Computed values

orthorhombic CaYb2O4 in No. 62; r²SCAN (remark: the magnetic order is undecided); net magnetic moment μ 0.3 μ_B/atom
monoclinic Fe2CoNiB4 in No. 6, ordered Pm structure; GGA-PBEsol (remark: doubtful: it relaxed to a cell whose proportions differ from the given one's by over 8%); net magnetic moment μ 0.2 μ_B/atom
orthorhombic Fe3B (triiron boride) in No. 62, uniaxial [001] strain of +0.5%; r²SCAN; net magnetic moment μ 1.7 μ_B/atom
Mg2HgTe3 in P3m1; r²SCAN; net magnetic moment μ 0.0 μ_B/atom
Na6WSiS8 in I-4; r²SCAN; net magnetic moment μ 0.0 μ_B/atom
tetragonal Mn2IrGe in No. 123; r2SCAN+rVV10; net magnetic moment μ 1.8 μ_B/atom
Co5Pd2 in C2/m; GGA-PBEsol; net magnetic moment μ 1.3 μ_B/atom
GdBiCuO4 in I4mm; r2SCAN+U+rVV10; net magnetic moment μ 0.0 μ_B/atom
rhombohedral Zn2FeAl3O8 in No. 166; r2SCAN+U; net magnetic moment μ 0.0 μ_B/atom
tetragonal Ti6In2N in No. 123; r²SCAN; net magnetic moment μ 0.5 μ_B/atom
CrSn3Se6 in R3; r2SCAN+rVV10; net magnetic moment μ 0.2 μ_B/atom
Ti2Co3Si2 in R3m; r²SCAN; net magnetic moment μ 0.1 μ_B/atom
tetragonal V3O4 in No. 139; HSE (remark: doubtful); net magnetic moment μ 0.4 μ_B/atom
Ba2MnSe3 in Pnma; r2SCAN+rVV10; net magnetic moment μ 0.0 μ_B/atom
L12 FePd3; GGA-PBE; net magnetic moment μ 1.1 μ_B/atom; vs expt.: saturation moment per atom 1.06 μB (Cu3Au type, 300 K)
hexagonal CeMgGa in No. 189; r²SCAN; net magnetic moment μ 0.0 μ_B/atom
tetragonal Fe5Co3Ni2 in No. 123; r²SCAN; net magnetic moment μ 2.2 μ_B/atom
cubic Co6PtPd in No. 225; v2-sregTM; net magnetic moment μ 1.4 μ_B/atom
PbTaSe2 in P-6m2; optB88-vdW; net magnetic moment μ 0.0 μ_B/atom
rorisite (calcium chlorofluoride); r2SCAN+rVV10; net magnetic moment μ 0.0 μ_B/atom
tetragonal Ru4Ta3O14 in No. 136; r²SCAN; net magnetic moment μ 0.0 μ_B/atom
cubic Co2Pd2O7 in No. 227; r2SCAN+U; net magnetic moment μ 0.4 μ_B/atom
hexagonal TiCr2AlC2 (chromium titanium aluminium carbide) in No. 194; r²SCAN; net magnetic moment μ 0.0 μ_B/atom
orthorhombic Ni14RuGa in No. 38; r²SCAN; net magnetic moment μ 0.7 μ_B/atom
Ba7Bi8TeCl40 in P2; HSEsol; net magnetic moment μ 0.0 μ_B/atom
triclinic AuGaSiF6 in No. 1; r²SCAN; net magnetic moment μ 0.0 μ_B/atom
tetragonal NbVPd14 in No. 123; r²SCAN; net magnetic moment μ 0.0 μ_B/atom
Ti2Ta3V3O16 in P-1; r²SCAN (remark: the magnetic order is undecided); net magnetic moment μ 0.0 μ_B/atom
SrSn2F11 in Cmmm; r²SCAN; net magnetic moment μ 0.1 μ_B/atom
Pb3V2O7 in I4/mmm; r²SCAN; net magnetic moment μ 0.2 μ_B/atom
Zr2Si2SbTe in P4/nmm; r²SCAN; net magnetic moment μ 0.0 μ_B/atom
Fe3PtNi2 in P3m1; LDA; net magnetic moment μ 1.5 μ_B/atom